Formula, Space group, Theory, Result
CaLu3Sc4Ir8, Pm-3m, r2SCAN meta-GGA, unit cell volume (16 atoms) 281.6 Å³
Pt3S2Se4, P-3m1, rev-vdW-DF2, unit cell volume 181.5 Å³; number of formula units Z 1
CoFe2Pt3, Pmm2, DFT (PBEsol), cell volume (Z = 1) 79.57 Å³
ZnCd3Pt4, P4/mmm, r2SCAN meta-GGA, conventional cell volume (8 atoms) 130.7 Å³; volume per atom 16.34 Å³
BiPtAlSe4, Cm, r²SCAN+rVV10, unit-cell volume 703.9 Å³; number of formula units Z 4; volume per atom 25.14 Å³
Y2NbRu3, R-3m, r2SCAN meta-GGA, "unit cell volume (hexagonal axes, Z = 3) 336.6 Å³"
LuAsO4 (lutetium arsenate), I41/amd, DFT-LDA, unit cell volume (24 atoms) 294.4 Å³; volume per atom 12.27 Å³
CuRuW2Nb4, R-3m, DFT (PBEsol), unit cell volume (hexagonal axes) 380.9 Å³; number of atoms in the cell 24
InCuTi2, P4/mmm, r²SCAN+rVV10, unit cell volume (Z = 1) 66.20 Å³
KYO2, P63/mmc, SevenNet-l3i5 (machine-learned potential), unit-cell volume (8 atoms) 132.3 Å³
V2O5 (vanadium pentoxide), Fdd2, r²SCAN+rVV10, volume of the conventional unit cell (56 atoms) 895.4 Å³; volume per atom 15.99 Å³
Ni2CoV, I4/mmm, r2SCAN meta-GGA, cell volume V 87.84 Å³; number of formula units Z 2
Cr4AgCdSe8, F-43m, DFT (PBEsol), unit cell volume 1188 Å³; number of formula units Z 4
OsMnYO6, P312, r²SCAN+U, unit cell volume (Z = 1) 107.5 Å³; volume per atom 11.95 Å³
HgMgAg2As2S6, P1, PET-OMat-S (machine-learned potential), volume of the conventional unit cell 277.8 Å³; number of formula units Z 1
Sn2CuAg2Ni3, Pm, r2SCAN meta-GGA, cell volume 118.0 Å³; number of atoms in the cell 8